{"compound": "WS2 with 10^18.7 niobium dopant atoms per cubic centimetre, synthesized at 900 °C with the anion share set to 0.65", "method": "HSE06 defect energies in mass action", "log10 of the holes per cm³": 17.58}
{"compound": "GaP with 10^19.85 zinc dopant atoms per cubic centimetre, synthesized at 1000 °C with the anion share set to 0.72", "method": "HSE (33% exact exchange) defect energies in mass action", "log10 of the holes per cm³": 19.66, "supersaturation [eV]": 0.174}
{"compound": "GaSb with 10^18.83 beryllium dopant atoms per cubic centimetre, synthesized at 700 °C with the anion share set to 0.6", "method": "VASP (PBEsol with hybrid band edges)", "log10 of the holes per cm³": 18.88, "acceptor level [eV]": 0.0101, "log10 of the compensating charge per cm³": 15.59, "supersaturation [eV]": -0.464}
{"compound": "aluminum-doped 4H-SiC with a doping concentration of 10^20 cm⁻³, grown at 2200 °C and anion share 1", "method": "HSE06 defect energies in mass action", "log10 of the holes per cm³": 18.92, "log10 of the compensating charge per cm³": 16.71, "supersaturation [eV]": -0.280}
{"compound": "SnSe with 10^18.35 sodium dopant atoms per cubic centimetre, synthesized at 330 °C with the anion share set to 1", "method": "VASP (PBEsol with hybrid band edges)", "log10 of the holes per cm³": 18.45, "log10 of the solubility per cm³": 19.54, "supersaturation [eV]": -0.284}
{"compound": "SnO with 10^17.5 thallium dopant atoms per cubic centimetre, synthesized at 400 °C with the anion share set to 1", "method": "VASP (PBEsol with hybrid band edges)", "log10 of the holes per cm³": 17.48, "supersaturation [eV]": -0.230}
{"compound": "arsenic-doped ZnTe with a dopant concentration of 10^18.1 cm⁻³, annealed at 500 °C after growth at 1000 °C, an anion share of 0.5 and a hydrogen partial pressure of 10^−1 bar", "method": "VASP (PBEsol with hybrid band edges)", "log10 of the holes per cm³": 17.94, "log10 of the compensating charge per cm³": 15, "supersaturation [eV]": -0.578}
{"compound": "GaAs-based alloy (GaP fraction: 50%, dopant: Be, doping level: 10^19.9/cm³, growth temp.: 1000 °C, anion share: 0.35)", "method": "VASP (PBEsol with hybrid band edges)", "log10 of the holes per cm³": 19.73, "log10 of the solubility per cm³": 20.16, "supersaturation [eV]": -0.0585}
{"compound": "GaAs with 10^19.12 beryllium dopant atoms per cubic centimetre, synthesized at 1000 °C with the anion share set to 0.3", "method": "VASP (PBEsol with hybrid band edges)", "log10 of the holes per cm³": 19.12, "log10 of the compensating charge per cm³": 15.37, "log10 of the solubility per cm³": 20.08, "supersaturation [eV]": -0.486}
{"compound": "crystal of CuGaSe2 grown at anion share 1, copper share 0.1 and a temperature of 400 °C, with magnesium doping of 10^19 per cm³", "method": "VASP (PBEsol with hybrid band edges)", "log10 of the holes per cm³": 16.03}
{"compound": "GaSe with 10^19.9 cadmium dopant atoms per cubic centimetre, synthesized at 740 °C with the anion share set to 1", "method": "VASP (PBEsol)", "log10 of the holes per cm³": 19.71, "log10 of the compensating charge per cm³": 19.06, "supersaturation [eV]": 0.641}
{"compound": "ZnTe with 10^20.2 lithium dopant atoms per cubic centimetre, synthesized at 1000 °C with the anion share set to 1", "method": "VASP (PBEsol)", "log10 of the holes per cm³": 20.14, "log10 of the compensating charge per cm³": 18.57, "log10 of the solubility per cm³": 21.12, "supersaturation [eV]": -0.225}
{"compound": "GaAs with 25% AlAs, doped with 10^18.6 cm⁻³ Zn and 10^17.55 cm⁻³ Te, grown at 400 °C with anion share 1 and 10^−1 bar of hydrogen, annealed at 400 °C", "method": "VASP (PBEsol)", "log10 of the holes per cm³": 18.47, "log10 of the compensating charge per cm³": 17.21, "log10 of the solubility per cm³": 19.86, "supersaturation [eV]": -0.147}
{"compound": "GaP, doped with 10^17 cm⁻³ Be, grown at 900 °C with anion share 0", "method": "HSE (33% exact exchange) defect energies in mass action", "log10 of the holes per cm³": 16.98}
{"compound": "zinc-doped GaSb with a dopant concentration of 10^19.9 cm⁻³, annealed at 400 °C after growth at 700 °C, an anion share of 0.65 and a hydrogen partial pressure of 10^−1 bar", "method": "VASP (PBEsol with hybrid band edges)", "log10 of the holes per cm³": 19.90, "acceptor level [eV]": 0.0107, "supersaturation [eV]": -0.277}
{"compound": "WSe2 doped to 10^20.3 cm⁻³ with niobium and grown at 1100 °C in 10^−2.5 bar of hydrogen with the anion chemical potential a fraction 0.7 of the way from the anion-poor to the anion-rich limit", "method": "Our DFT code (r2SCAN)", "log10 of the holes per cm³": 20.30, "acceptor level [eV]": 0.0823, "log10 of the compensating charge per cm³": 14.75, "supersaturation [eV]": -0.506}